Calculated properties

the study of a defect (r2SCAN, against HSE06's band edges, with one trapped carrier's self-interaction removed) predicts that Li on Zn's site in Zn3BeSe4 [P-43m] has a dopant defect formation energy with E<sub>F</sub> at the centre of the gap of -0.23 eV.